crystal; symmetry; theory; Tr(κ_L)/3 at room temperature [W/m·K]; κ_l,avg (300 K, no isotope scattering) [W/m·K]
ordered Ba₀.₇₅Sr₀.₂₅Cl₂; Pm3̄m; r2SCAN meta-GGA; 2.007; 2.021